DFT results

Task: estimate the r2SCAN, harmonic, at constant volume result for FeIrMg (Cmcm).
Answer: harmonic heat capacity CV at 298 K (r2SCAN) 69.3 J/(mol K)

Q: What does PBEsol+DMFT give for CoGe7Pd2Sb (P1)?
A: The coefficient of the T-linear term in the electronic heat capacity is 9.83 mJ/(mol K²).

Task: estimate the r²SCAN result for Cs4CuK2O8Si2 (P4_2/mnm).
Answer: vib. entropy (50 K) 82 J/(mol K), vib. entropy (100 K) 197 J/(mol K), vib. entropy (200 K) 372 J/(mol K), vib. entropy (298 K) 500 J/(mol K), vib. entropy (600 K) 758 J/(mol K) and vib. entropy (1000 K) 964 J/(mol K)

Q: What does r²SCAN give for AlS2Te (R-3m)?
A: The distance to the convex hull is 89 meV/atom, the atomization energy per atom is 3.63 eV/atom, the total DOS at the Fermi energy is 0.27 per eV per atom, the bare Sommerfeld coefficient is 2.56 mJ/(mol K²), the density is 4.21 g/cm³ and the formation energy with SOC is -0.692 eV/atom.

Q: What does PET-OMAD-S (machine-learned potential) give for NiPt3Sb4Sc4 (P-43m)?
A: The directionally averaged linear coefficient of thermal expansion (CTE) at room temperature is 9.258 ppm/°C, the Grüneisen parameter at room temperature is 1.649, the constant-pressure heat capacity at room temperature is 286.7 J/(mol K) and the standard entropy at 298.15 K is 407.9 J/(mol K).

Task: estimate the r2SCAN+rVV10 result for amorphous Ti37La36Hf27 oxide (remark: a learned potential made the glass).
Answer: vibrational entropy at 300 K 2.51 k_B per atom and zero-point vibrational energy 64.9 meV/atom

Task: estimate the a learned potential, harmonic, on a structure that the potential relaxed and DFT didn't result for δ-AuSn (element: Au).
Answer: first phononic band gap edge ratio from a machine-learned interatomic potential (upper/lower, 1 when there is no gap) 1, EZP (ML potential) 17.7 meV/atom, S_vib (298 K, MLIP) 95.4 J/(mol K), average vibrational frequency of Au from a machine-learning potential 83 cm^-1 and one-dimensional root-mean-square displacement of gold at 298 K (MLIP) 0.115 Å
In experiments on it, the standard entropy is 98.1 J/(mol K) (hexagonal, 298 K).

Q: What does r²SCAN give for Sc5Te3 (P6_3/mcm)?
A: The vib. entropy (50 K) is 28.0 J/(mol K), the vib. entropy (100 K) is 95.2 J/(mol K), the vib. entropy (200 K) is 204.8 J/(mol K), the vib. entropy (298 K) is 278.4 J/(mol K), the vib. entropy (600 K) is 414.4 J/(mol K) and the vib. entropy (1000 K) is 515.2 J/(mol K).

Q: What does r2SCAN+rVV10 give for amorphous Ga29As21Ge11Se39 (remark: a learned potential made the glass)?
A: The vibrational entropy at 300 K is 4.47 k_B per atom and the zero-point vibrational energy is 28.9 meV/atom.

Q: What does r²SCAN give for CuGa2Sc (Cmcm)?
A: The distance to the convex hull is 0.0 meV/atom, the atomization energy per atom is 3.92 eV/atom, the total DOS at the Fermi energy is 0.38 per eV per atom, the bare Sommerfeld coefficient is 3.56 mJ/(mol K²) and the density is 6.49 g/cm³.

Task: estimate the PBEsol+DMFT result for Se6Sn2TaTe2V (Pm).
Answer: coefficient of the T-linear term in the electronic heat capacity 33.42 mJ/(mol K²)

Task: estimate the r2SCAN+rVV10 result for Cl4I2PaTl2 (C2/m).
Answer: isochoric molar heat capacity at 50 K 138.6 J/(mol K), isochoric molar heat capacity at 100 K 184.5 J/(mol K), isochoric molar heat capacity at 200 K 210.6 J/(mol K), isochoric molar heat capacity at 298 K 217.8 J/(mol K), isochoric molar heat capacity at 600 K 223.2 J/(mol K) and isochoric molar heat capacity at 1000 K 224.1 J/(mol K)

Q: What does r2SCAN+rVV10 give for CaTe3Y2 (P-3m1)?
A: The distance to the convex hull is 19 meV/atom, the atomization energy per atom is 4.74 eV/atom, the total DOS at the Fermi energy is 0.39 per eV per atom, the bare Sommerfeld coefficient is 5.52 mJ/(mol K²), the density is 5.58 g/cm³ and the formation energy with SOC is -1.666 eV/atom.

Q: What does r²SCAN give for defect chalcopyrite zinc thiogallate (ZnGa2S4) (I-4)?
A: The isochoric molar heat capacity at 50 K is 37.8 J/(mol K), the isochoric molar heat capacity at 100 K is 84.0 J/(mol K), the isochoric molar heat capacity at 200 K is 136.5 J/(mol K), the isochoric molar heat capacity at 298 K is 155.4 J/(mol K), the isochoric molar heat capacity at 600 K is 169.4 J/(mol K) and the isochoric molar heat capacity at 1000 K is 172.9 J/(mol K).
In the lab, ZnGa2S4 (phase not stated) shows a heat capacity of 164.6 J/(mol K) (300 K, smoothed values).

Task: estimate the r²SCAN result for La3Rh2AgIn3 (P-62m).
Answer: distance to the convex hull 18 meV/atom, atomization energy per atom 4.35 eV/atom, total DOS at the Fermi energy 0.67 per eV per atom, bare Sommerfeld coefficient 14.13 mJ/(mol K²) and density 8.27 g/cm³

Q: What does r²SCAN give for Al2Au6Ga (C2/c)?
A: The distance to the convex hull is 37 meV/atom, the atomization energy per atom is 3.63 eV/atom, the total DOS at the Fermi energy is 0.29 per eV per atom, the bare Sommerfeld coefficient is 6.21 mJ/(mol K²), the density is 13.77 g/cm³ and the formation energy with SOC is -0.246 eV/atom.

Q: What does r2SCAN, harmonic, at constant volume give for Ag2Mg7 (P-3m1)?
A: The harmonic heat capacity CV at 298 K (r2SCAN) is 210.6 J/(mol K).

Task: estimate the r²SCAN result for Ti4Ir2Zn3 (C2/m).
Answer: distance to the convex hull 82 meV/atom, atomization energy per atom 4.67 eV/atom, total DOS at the Fermi energy 0.73 per eV per atom, bare Sommerfeld coefficient 15.48 mJ/(mol K²), density 9.19 g/cm³ and formation energy with SOC -0.514 eV/atom

Task: estimate the r²SCAN result for ordered ScSe0.2S0.8 (Immm).
Answer: distance to the convex hull 42 meV/atom, atomization energy per atom 5.49 eV/atom, total DOS at the Fermi energy 0.53 per eV per atom, bare Sommerfeld coefficient 2.52 mJ/(mol K²) and density 3.94 g/cm³

Q: What does r²SCAN give for CaY2O4 (Pnma)?
A: The vib. entropy (50 K) is 7.7 J/(mol K), the vib. entropy (100 K) is 35.0 J/(mol K), the vib. entropy (200 K) is 98.0 J/(mol K), the vib. entropy (298 K) is 151.2 J/(mol K), the vib. entropy (600 K) is 261.1 J/(mol K) and the vib. entropy (1000 K) is 347.2 J/(mol K).

Q: What does r²SCAN give for CaCu7Ni5 (Imm2)?
A: The distance to the convex hull is 36 meV/atom, the atomization energy per atom is 4.06 eV/atom, the total DOS at the Fermi energy is 0.54 per eV per atom, the bare Sommerfeld coefficient is 16.6 mJ/(mol K²) and the density is 8.03 g/cm³.

Task: estimate the PBEsol+DMFT result for CoPd2PtS6 (R-3).
Answer: coefficient of the T-linear term in the electronic heat capacity 19.38 mJ/(mol K²)

Task: estimate the r²SCAN result for Ni2SbTi2 (P4/mbm).
Answer: distance to the convex hull 102 meV/atom, atomization energy per atom 4.68 eV/atom, total DOS at the Fermi energy 0.46 per eV per atom, bare Sommerfeld coefficient 5.45 mJ/(mol K²), density 7.48 g/cm³ and formation energy with SOC -0.437 eV/atom

Task: estimate the GGA-PBEsol result for Al3BP4 (Cm).
Answer: directionally averaged linear coefficient of thermal expansion (CTE) at room temperature 2.747 ppm/°C, Grüneisen parameter at room temperature 0.432, constant-pressure heat capacity at room temperature 158.40 J/(mol K) and standard entropy at 298.15 K 155.84 J/(mol K)